Simulation summary

Compound; Symmetry; Functional; Remark; Result
SrCuAs2; P4/nmm; PBE; -; net moment per formula unit 0.00 μB
CrS2; Pa-3; HSE06; -; magnetic moment 2.01 μB per formula unit
Rb3(CN)2Br; P-3m1; r²SCAN; -; net magnetic moment 0.00 μB/formula unit
Cu2HfO3; P21/c; r2SCAN+rVV10; -; magnetic moment 0.00 μB/formula unit
ScTi2VC4; R-3m; r²SCAN; -; magnetic moment per formula unit 0.00 μB
NbV3O8; C2/m; PBEsol; another spin order may be lower; total spin moment 2.24 μB per formula unit
GdInCl6; C2/c; Hartree-Fock; another spin order may be lower; total magnetic moment per formula unit 7.00 μ_B
hexagonal Laves phase NbFe2; -; PBEsol; -; total spin moment per formula unit 2.17 μB
TbMoB4; Pbam; r²SCAN; 4f moments left out; total spin moment 0.00 μB per formula unit
Zn2SiO4; Pmn21; r²SCAN; -; total spin moment per formula unit 0.00 μB
Zr2W3Re; R-3m; r²SCAN; -; total magnetic moment per formula unit 0.00 μB
Gd2Ti2O5Te2; I4/mmm; r2SCAN+rVV10; -; net magnetic moment 0.00 μB per formula unit
Li2Mn3O7; P-1; r²SCAN; -; net moment per formula unit 0.00 μB
CsK2Sc(PO4)2; P-3m1; r²SCAN; -; total spin moment 0.00 μB per formula unit
Hf2SnO6; Pbcn; r²SCAN; -; magnetic moment per formula unit 0.00 μB
Ge2AsP3; Pnma; r²SCAN; -; total magnetic moment 0.00 μB/formula unit
Ac2MgSiO6; Fm-3m; r²SCAN; -; net magnetic moment 0.00 μB per formula unit
Rb4CoVO6; Amm2; PBE+U; -; total magnetic moment 0.00 μB/formula unit
TiS; P-6m2; r²SCAN; -; magnetic moment 0.00 μB per formula unit
Ti5Se8; P-3m1; PBEsol; -; total spin moment 0.77 μB/formula unit
Ba3GaS4Cl; I4/mcm; r2SCAN+rVV10; -; magnetic moment per formula unit 0.00 μB
KBr2; C2/m; r2SCAN+rVV10; -; total spin moment per formula unit 0.00 μB
WP4; C2/c; rev-vdW-DF2; -; magnetic moment per formula unit 0.00 μB
BaAu2Se2; I41/amd; r2SCAN+rVV10; -; magnetic moment per formula unit 0.00 μB
CsGaH3; P-1; r²SCAN; -; magnetic moment 0.00 μB/formula unit
BaNiIrO6; P312; r2SCAN+U; -; magnetic moment 0.00 μB per formula unit
LuMn5Bi6; R-3m; r²SCAN; -; magnetic moment 20.08 μB per formula unit
SbAsP; P-3m1; r²SCAN; -; magnetic moment per formula unit 0.00 μB
Y4CuTe3; Cmmm; r²SCAN; -; total spin moment per formula unit 0.00 μB
FePtNi6; P4/mmm; optB88-vdW; -; magnetic moment 6.63 μB per formula unit
Mn2RhAuSb2; P-4m2; r²SCAN; another spin order may be lower; net magnetic moment 8.35 μB/formula unit
InAl3N4; Cm; r²SCAN; -; net moment per formula unit 0.00 μB